Task: estimate the r²SCAN+rVV10 result for InSe₃Sn (No. 2).
Answer: mean Bader charge on indium atoms 1.14 e, mean Bader charge on tin atoms 1.14 e and mean Bader charge on selenium atoms -0.76 e

Q: What does r²SCAN give for C₄CoKO₄ (No. 15)?
A: The mean Bader charge on potassium atoms is 0.91 e, the mean Bader charge on cobalt atoms is 0.58 e, the mean Bader charge on carbon atoms is 0.88 e and the mean Bader charge on oxygen atoms is -1.25 e.

Task: estimate the r²SCAN result for Zr2Co3Cu (P63/mmc).
Answer: mean Bader charge on zirconium atoms 1.37 e, mean Bader charge on cobalt atoms -0.66 e and mean Bader charge on copper atoms -0.75 e

Task: estimate the r²SCAN result for AgCuMgSc (No. 216).
Answer: mean Bader charge on scandium atoms 1.53 e, mean Bader charge on magnesium atoms 1.54 e, mean Bader charge on copper atoms -1.39 e and mean Bader charge on silver atoms -1.68 e

Q: What does r²SCAN give for Eu3Al2P4 (C2/c)?
A: The mean Bader charge on europium atoms is 1.39 e, the mean Bader charge on aluminum atoms is 2.12 e and the mean Bader charge on phosphorus atoms is -2.10 e.

Task: estimate the r²SCAN result for MgPdPt₆ (No. 123).
Answer: mean Bader charge on magnesium atoms 1.66 e, mean Bader charge on palladium atoms 0.18 e and mean Bader charge on platinum atoms -0.31 e

Task: estimate the r²SCAN+rVV10 result for MnPS3 (R-3).
Answer: mean Bader charge on manganese atoms 1.26 e, mean Bader charge on phosphorus atoms 1.29 e and mean Bader charge on sulfur atoms -0.85 e

Task: estimate the r²SCAN+U result for Ce₂O₉Th₃ (No. 119).
Answer: mean Bader charge on cerium atoms 2.06 e, mean Bader charge on thorium atoms 2.77 e and mean Bader charge on oxygen atoms -1.38 e

Q: What does r²SCAN give for Mo₂NdO₉Sb (No. 15)?
A: The mean Bader charge on neodymium atoms is 2.37 e, the mean Bader charge on molybdenum atoms is 2.75 e, the mean Bader charge on antimony atoms is 2.02 e and the mean Bader charge on oxygen atoms is -1.10 e.

Task: estimate the r²SCAN result for Co₃Ti₂V (No. 164).
Answer: mean Bader charge on titanium atoms 1.34 e, mean Bader charge on vanadium atoms 0.80 e and mean Bader charge on cobalt atoms -1.16 e

Task: estimate the r²SCAN+rVV10 result for ordered Cs₀.₅Rb₀.₅Br (No. 123).
Answer: mean Bader charge on cesium atoms 0.82 e, mean Bader charge on rubidium atoms 0.85 e and mean Bader charge on bromine atoms -0.84 e

Q: What does r²SCAN give for calcium metasilicate (No. 11)?
A: The mean Bader charge on calcium atoms is 1.64 e, the mean Bader charge on silicon atoms is 3.31 e and the mean Bader charge on oxygen atoms is -1.65 e.